First-principles data

[r2SCAN+rVV10] Ba4In2O7 [Cmcm, orthorhombic] (remark: has imaginary modes): most imaginary phonon frequency = -51 cm-1, highest phonon frequency = 686 cm-1
[r2SCAN] Hf4InC2Te [P-6m2, hexagonal]: states at the Fermi level = 0.15 per eV per atom
[r2SCAN] MgAgZn [Imma, orthorhombic]: bulk modulus = 82 GPa
[HSE06] Cd0.133Pb0.867S [Fm-3m, cubic], statistically disordered mixed crystal: computed band gap = 1.2 eV
[HSE06] SrYAl4 [I-4m2, tetragonal]: computed band gap = 0.0 eV
[r2SCAN+U] Ca2VO3 [P-3m1, trigonal], (10-12) surface plane, Ca2VO3-terminated, with Ca2VO3 beneath: outer atoms move out from slab middle (Ca) = 0.04 Å, outer atoms move out from slab middle (V) = -0.16 Å
[r2SCAN+rVV10 and r2SCAN] BaHgGeSe4 [Ama2, orthorhombic]: largest shear thickness coupling k2 = 2.0 %, largest clamped film e31f = 0.18 C/m², largest harvesting figure = 0.29 GPa
[r2SCAN] MgNb2Co3Bi3 [Cc]: elastic constant (C46) = 12.5 GPa
[r2SCAN with spin–orbit coupling] beta-K2CO3, n-type carriers: Seebeck coefficient at 300 K (doping 1e+18 per cm³) = -427 μV/K, Seebeck coefficient at 300 K (doping 1e+19 per cm³) = -234 μV/K, Seebeck coefficient at 300 K (doping 1e+20 per cm³) = -80 μV/K
[PET-OMAD-S (machine-learned potential)] TaTi2W3Al2 [C2, monoclinic]: volume = 16 Å³/atom
[HSE06] K2TlNpBr6 [P21/c]: computed least direct gap = 3.72 eV
[PET-OMAD-S (machine-learned potential)] AlSbO4 [Cmcm]: volume = 12 Å³/atom
[r2SCAN] WFeB [Pnma, orthorhombic]: formation energy = -0.3 eV/atom
[r2SCAN+rVV10] AlSbTe [Pnma, orthorhombic]: volume = 31 Å³/atom
[PET-OMAD-S (machine-learned potential)] HgMg4S2Te3 [R3m, rhombohedral]: elastic constant C44 = 10.47 GPa, Poisson's ratio (Hill average) = 0.367, longitudinal speed of sound in a polycrystal = 3.678 km/s, transverse speed of sound in a polycrystal = 1.687 km/s, elastic Debye temperature = 184.2 K
[r2SCAN] Sc11Ir4Ga9 [Cmmm, orthorhombic]: states at the Fermi level per eV per atom of its element (Sc 3d) = 0.60, states at the Fermi level per eV per atom of its element (Ir 5d) = 0.24, states at the Fermi level per eV per atom of its element (Ga 4s) = 0.020, states at the Fermi level per eV per atom of its element (Ga 4p) = 0.27
[HSE06] Zr4PtCu [P4/mmm, tetragonal], cobalt dopant on a platinum site, substituted fraction x = 1/4: density of states within about 0.4 eV of the Fermi level = 0.528 states/eV per atom, spin polarisation near the Fermi level = -1.20 %, net spin moment of the cell = 1.207 μB, largest spin moment on one atom = 1.874 μB
[LDA] Ta4AlS8 [F-43m]: density of states within about 0.4 eV of the Fermi level = 0.433 states/eV per atom
[HSE06] zinc-blende BN [F-43m, cubic], hafnium–vacancy pair moving on the boron sublattice, -2 charge state: migration barrier (in all three dimensions) = 5.21 eV
[TM] In3Se2 [R-3m], (10-11) surface, 3.5 Å film: density of states within about 0.2 eV of the Fermi level = 0.483 states/eV per atom
[r2SCAN] SrAuIn [Pnma], +2.25% biaxial strain in the (001) plane, other dimensions held: mean distance to the nearest neighbour = 3.031 Å, shortest distance from Sr to its first shell of neighbours = 3.278 Å, longest distance from Sr to its first shell of neighbours = 4.090 Å
[r2SCAN] SrTiRh [P4/nmm, tetragonal] (remark: metallic, and in good metals electrons carry most of the heat): bulk over shear modulus = 2.31, longitudinal sound speed = 2.99 km/s, transverse sound speed = 1.57 km/s, mean sound speed = 1.75 km/s, Debye temperature = 175 K, minimum lattice thermal conductivity = 0.38 W/(m K)
[r2SCAN with HSE06 band edges] Cu2GaAlSe4 [I-42m, tetragonal], fluorine dopant on a selenium site, growth conditions most conducive to defect formation: formation energy with Fermi level in mid gap = 2.19 eV
[r2SCAN+rVV10] Pmc2_1 ScAlN2(100) [wurtzite (11-20)] grown on P6_3/mmc MgMoN2(0001): work of separation = 2.82 J/m², shortest distance across = 1.95 Å, interface dipole = -0.74 eV